Computed values

1. Ag2Co3 [I4/mmm]: PBEsol+DMFT electronic heat capacity coefficient γ 100.40 mJ/(mol K²)
2. HgAlInSe4 [I-4, No. 82]: DFT-PBEsol mean linear thermal expansion coefficient at 300 K 7.968 10⁻⁶/K, mean Grüneisen parameter at 300 K 0.533, heat capacity at constant pressure at 300 K 165.34 J/(mol K), entropy at 298.15 K 282.10 J/(mol K)
3. CuMnGeS4 [Imma, No. 74]: DFT-r2SCAN energy above hull 52 meV/atom, cohesive energy 3.82 eV/atom, states at Fermi level 0.34 per eV per atom, unenhanced Sommerfeld coefficient 5.53 mJ/(mol K²), density 4.28 g/cm³
4. NaCuIn2Te4 [I-42m], element: Cu: r2SCAN+rVV10, harmonic, at constant volume harmonic heat capacity at 298 K by r2SCAN 192.8 J/(mol K)
5. (Ga2O3)0.409(In2O3)0.409(ZnO)0.182 glass: r2SCAN+rVV10 (remark: a learned potential made the glass) vibrational entropy at 300 K 2.53 k_B per atom, zero-point energy 64.8 meV/atom
6. Ca3PtSi3 [C2/m]: DFT-r2SCAN energy above hull 19 meV/atom, cohesive energy 4.49 eV/atom, states at Fermi level 0.29 per eV per atom, unenhanced Sommerfeld coefficient 4.69 mJ/(mol K²), density 4.41 g/cm³, formation energy with spin-orbit coupling -0.783 eV/atom
7. Co6In2CN [Fm-3m, No. 225]: PBEsol+DMFT electronic heat capacity coefficient γ 59.63 mJ/(mol K²)
8. (010) Ta3W2Mo surface [Cmmm, No. 65], film thickness 6.8 Å: PBEsol+DMFT electronic heat capacity coefficient γ 14.622 mJ/(mol K²)
9. Zr2Ta3Rh [P63/mmc, No. 194]: DFT-r2SCAN energy above hull 0.0 meV/atom, cohesive energy 7.08 eV/atom, states at Fermi level 0.57 per eV per atom, unenhanced Sommerfeld coefficient 8.10 mJ/(mol K²), density 11.89 g/cm³, formation energy with spin-orbit coupling -0.304 eV/atom
10. Ca3PtGe3 [C2/m, No. 12]: DFT-r2SCAN energy above hull 0.0 meV/atom, cohesive energy 4.23 eV/atom, states at Fermi level 0.27 per eV per atom, unenhanced Sommerfeld coefficient 4.48 mJ/(mol K²), density 5.63 g/cm³, formation energy with spin-orbit coupling -0.861 eV/atom
11. CaTi4(PO4)6 [R-3]: DFT-r2SCAN vibrational entropy (50 K) 35 J/(mol K), vibrational entropy (100 K) 130 J/(mol K), vibrational entropy (200 K) 350 J/(mol K), vibrational entropy (298 K) 550 J/(mol K), vibrational entropy (600 K) 1012 J/(mol K), vibrational entropy (1000 K) 1418 J/(mol K)
12. Zr6PdZn [Pm-3, No. 200]: DFT-r2SCAN energy above hull 66 meV/atom, cohesive energy 5.17 eV/atom, states at Fermi level 1.27 per eV per atom, unenhanced Sommerfeld coefficient 24.00 mJ/(mol K²), density 7.26 g/cm³
13. Sc3RuC4 [C2/m, No. 12]: DFT-r2SCAN energy above hull 0.0 meV/atom, cohesive energy 6.69 eV/atom, states at Fermi level 0.24 per eV per atom, unenhanced Sommerfeld coefficient 4.48 mJ/(mol K²), density 5.11 g/cm³
14. SrCuZn2 [R-3m, No. 166]: DFT-r2SCAN energy above hull 13 meV/atom, cohesive energy 2.36 eV/atom, states at Fermi level 0.49 per eV per atom, unenhanced Sommerfeld coefficient 4.60 mJ/(mol K²), density 5.41 g/cm³
15. ScZn2Ge [P4/mmm, No. 123]: r2SCAN, harmonic, at constant volume harmonic heat capacity at 298 K by r2SCAN 94.4 J/(mol K)
16. HfRuAl [Cmcm]: DFT-r2SCAN energy above hull 76 meV/atom, cohesive energy 6.10 eV/atom, states at Fermi level 0.51 per eV per atom, unenhanced Sommerfeld coefficient 3.57 mJ/(mol K²), density 10.1 g/cm³, formation energy with spin-orbit coupling -0.688 eV/atom
17. Cu2HgMnS4 [I-42m, No. 121]: DFT-r2SCAN energy above hull 33 meV/atom, cohesive energy 3.37 eV/atom, states at Fermi level 0.35 per eV per atom, unenhanced Sommerfeld coefficient 6.64 mJ/(mol K²), density 5.35 g/cm³, formation energy with spin-orbit coupling -0.460 eV/atom
18. ZrVFe [Amm2, No. 38]: DFT-r2SCAN energy above hull 10 meV/atom, cohesive energy 5.11 eV/atom, states at Fermi level 0.64 per eV per atom, unenhanced Sommerfeld coefficient 4.53 mJ/(mol K²), density 6.95 g/cm³
19. RbHgF5 [C2/m]: DFT-r2SCAN vibrational entropy (50 K) 44.1 J/(mol K), vibrational entropy (100 K) 100.1 J/(mol K), vibrational entropy (200 K) 184.8 J/(mol K), vibrational entropy (298 K) 243.6 J/(mol K), vibrational entropy (600 K) 357.7 J/(mol K), vibrational entropy (1000 K) 445.2 J/(mol K)
20. Mn7W(PO4)12 [P1, No. 1]: r2SCAN+U energy above hull 51 meV/atom, states at Fermi level 0.23 per eV per atom, unenhanced Sommerfeld coefficient 36.7 mJ/(mol K²), density 3.61 g/cm³, states at Fermi level with spin-orbit coupling 0.23 per eV per atom
21. Co9ZnGa2 [P4/mmm, No. 123], at the lattice parameters of Cu9ZnGa2: PBEsol+DMFT electronic heat capacity coefficient γ 304.2 mJ/(mol K²)
22. Ti4SnN2Se [P-6m2, No. 187]: DFT-r2SCAN energy above hull 43 meV/atom, cohesive energy 5.62 eV/atom, states at Fermi level 0.52 per eV per atom, unenhanced Sommerfeld coefficient 9.92 mJ/(mol K²), density 6.26 g/cm³, formation energy with spin-orbit coupling -1.354 eV/atom
23. FeRu5 [Amm2, No. 38]: DFT-r2SCAN energy above hull 52 meV/atom, cohesive energy 5.97 eV/atom, states at Fermi level 0.74 per eV per atom, unenhanced Sommerfeld coefficient 10.44 mJ/(mol K²), density 11.71 g/cm³
24. Ta2AgCo3Ni2 [Cmmm, No. 65]: PBEsol+DMFT electronic heat capacity coefficient γ 4.488 mJ/(mol K²)